When monoclinic Ge₅SbTe₇ in Cm, #8 is calculated with r²SCAN+rVV10, the Ge 4s partial density of states at the Fermi level per eV per Ge atom is 0.21, the Ge 4p partial density of states at the Fermi level per eV per Ge atom is 0.10, the Sb 5s partial density of states at the Fermi level per eV per Sb atom is 0.032, the Sb 5p partial density of states at the Fermi level per eV per Sb atom is 0.13, the Te 5s partial density of states at the Fermi level per eV per Te atom is 0.011 and the Te 5p partial density of states at the Fermi level per eV per Te atom is 0.50.

We ran DFT (r2SCAN) on orthorhombic Sr₂Pd₄Al₅ in Pnma, #62 and found that its Sr 4d partial density of states at the Fermi level per eV per Sr atom is 0.35, its Pd 4d partial density of states at the Fermi level per eV per Pd atom is 0.15 and its Al 3p partial density of states at the Fermi level per eV per Al atom is 0.33.

We ran r²SCAN+rVV10 on Sr2BiSe4 in Pbam and found that its Sr 4d partial density of states at the Fermi level per eV per Sr atom is 0.12, its Bi 6s partial density of states at the Fermi level per eV per Bi atom is 0.42, its Bi 6p partial density of states at the Fermi level per eV per Bi atom is 0.067 and its Se 4p partial density of states at the Fermi level per eV per Se atom is 0.82.

We ran DFT (r2SCAN) on tetragonal ZrNb₂ in I4/mmm, #139 and found that its Zr 4d partial density of states at the Fermi level per eV per Zr atom is 1.24 and its Nb 4d partial density of states at the Fermi level per eV per Nb atom is 1.15.

We ran DFT (r2SCAN) on V12Fe3Co in Pmmm and found that its V 3d partial density of states at the Fermi level per eV per V atom is 0.65, its Fe 3d partial density of states at the Fermi level per eV per Fe atom is 0.65 and its Co 3d partial density of states at the Fermi level per eV per Co atom is 0.54.

When tetragonal Cr₂MnSnN in P4/mmm, #123 is calculated with DFT (r2SCAN), the Cr 3d partial density of states at the Fermi level per eV per Cr atom is 0.50, the Mn 3d partial density of states at the Fermi level per eV per Mn atom is 0.39, the Sn 5s partial density of states at the Fermi level per eV per Sn atom is 0.077, the Sn 5p partial density of states at the Fermi level per eV per Sn atom is 0.36 and the N 2p partial density of states at the Fermi level per eV per N atom is 0.053.

When hexagonal SrCu in P6₃/mmc, #194 is calculated with r²SCAN+rVV10, the Sr 4d partial density of states at the Fermi level per eV per Sr atom is 0.56 and the Cu 3d partial density of states at the Fermi level per eV per Cu atom is 0.055.

When δ-titanium(III) nitride is calculated with DFT (r2SCAN), the Ti 3d partial density of states at the Fermi level per eV per Ti atom is 0.69 and the N 2p partial density of states at the Fermi level per eV per N atom is 0.10.